First-principles data

* (100)-oriented Sc$_{3}$Ga$_{2}$Ge$_{3}$ surface [Cmcm, orthorhombic]: r2SCAN meta-GGA r2SCAN E$_{ads}$(CH$_{4}$, molecular) -0.18 eV